Calculated properties

Pbcn MgTe<sub>2</sub>O<sub>5</sub>(010) grown on P6<sub>3</sub>/mmc MoTe<sub>2</sub>(0001)
functional: r2SCAN+rVV10 with HSE06 band edges
valence band step from MoTe<sub>2</sub> to MgTe<sub>2</sub>O<sub>5</sub>: -1.03 eV
conduction band step from MoTe<sub>2</sub> to MgTe<sub>2</sub>O<sub>5</sub>: 1.04 eV

I4<sub>1</sub>/amd HfSiO<sub>4</sub>(101) grown on F-43m ScPdSb(110)
functional: r2SCAN+rVV10 with HSE06 band edges
valence band step from ScPdSb to HfSiO<sub>4</sub>: -5.16 eV
conduction band step from ScPdSb to HfSiO<sub>4</sub>: 1.73 eV

P-3m1 La<sub>2</sub>O<sub>2</sub>Se(0001) grown on P6<sub>3</sub>/mmc LaSeF(0001), coincidence cell 3
functional: r2SCAN+rVV10 with HSE06 band edges
valence band step from LaSeF to La<sub>2</sub>O<sub>2</sub>Se: 0.772 eV
conduction band step from LaSeF to La<sub>2</sub>O<sub>2</sub>Se: 1.59 eV

Fm-3m PbS(110) on Pnma LaScO3(001)
functional: r2SCAN+rVV10 with HSE06 band edges
valence band step from LaScO<sub>3</sub> to PbS: 2.14 eV
conduction band step from LaScO<sub>3</sub> to PbS: -3.26 eV

Fm-3m Na2O(111) on P63/mmc WSe2(0001)
functional: r2SCAN+rVV10 with HSE06 band edges
valence band step from WSe<sub>2</sub> to Na<sub>2</sub>O: 0.29 eV
conduction band step from WSe<sub>2</sub> to Na<sub>2</sub>O: 2.47 eV

P4/nmm LaCuOS(102) grown on Fm-3m K<sub>2</sub>Te(110)
functional: r2SCAN+rVV10 with HSE06 band edges
valence band step from K<sub>2</sub>Te to LaCuOS: 0.279 eV
conduction band step from K<sub>2</sub>Te to LaCuOS: 0.354 eV

Pm-3m Mg<sub>3</sub>NF<sub>3</sub>(100) grown on Pmn2<sub>1</sub> AgCd<sub>2</sub>GaS<sub>4</sub>(100)
functional: r2SCAN+rVV10 with HSE06 band edges
valence band step from AgCd<sub>2</sub>GaS<sub>4</sub> to Mg<sub>3</sub>NF<sub>3</sub>: -0.44 eV
conduction band step from AgCd<sub>2</sub>GaS<sub>4</sub> to Mg<sub>3</sub>NF<sub>3</sub>: 2.81 eV

F-43m InP(111)B grown on R-3m RbNdSe<sub>2</sub>(0001)
functional: r2SCAN+rVV10 with HSE06 band edges
remark: 4f levels left out
valence band step from RbNdSe<sub>2</sub> to InP: 0.20 eV
conduction band step from RbNdSe<sub>2</sub> to InP: -0.93 eV

P4mm BaTiO3(100) on Fm-3m GeTe(110)
functional: r2SCAN+rVV10 with HSE06 band edges
valence band step from GeTe to BaTiO<sub>3</sub>: -3.37 eV
conduction band step from GeTe to BaTiO<sub>3</sub>: -0.367 eV

Fd-3m Mg2GeO4(111) on Pn-3m Cu2O(111)
functional: r2SCAN+rVV10 with HSE06 band edges
valence band step from Cu<sub>2</sub>O to Mg<sub>2</sub>GeO<sub>4</sub>: -3.04 eV
conduction band step from Cu<sub>2</sub>O to Mg<sub>2</sub>GeO<sub>4</sub>: 0.255 eV

Fm-3m Li2Se(110) on Imma Zn2SnO4(010) [spinel (110)]
functional: r2SCAN+rVV10 with HSE06 band edges
valence band step from Zn<sub>2</sub>SnO<sub>4</sub> to Li<sub>2</sub>Se: 1.54 eV
conduction band step from Zn<sub>2</sub>SnO<sub>4</sub> to Li<sub>2</sub>Se: 2.40 eV

Fm-3m K<sub>2</sub>SiF<sub>6</sub>(110) grown on Pbam Bi<sub>2</sub>Al<sub>4</sub>O<sub>9</sub>(010)
functional: r2SCAN+rVV10 with HSE06 band edges
valence band step from Bi<sub>2</sub>Al<sub>4</sub>O<sub>9</sub> to K<sub>2</sub>SiF<sub>6</sub>: -3.86 eV
conduction band step from Bi<sub>2</sub>Al<sub>4</sub>O<sub>9</sub> to K<sub>2</sub>SiF<sub>6</sub>: 2.49 eV